Calculated properties

Compound	Symmetry	System	Theory	Sommerfeld coefficient γ [mJ/(mol K²)]
Te6 Ti1 V1 Zr1	Cm	(001) plane strained biaxially by -0.8%	PBEsol+DMFT	50.652
Co3 Rh1	P63/mmc	(0001) surface, 8.1 Å slab	PBEsol+DMFT	67.08
Co2 Ge2 Y1	I4/mmm	(001) plane strained biaxially by +1.5%	PBEsol+DMFT	12.650
Cu1 Ni2 Ru1	R3m	(11-20) surface, 5.1 Å slab	PBEsol+DMFT	34.276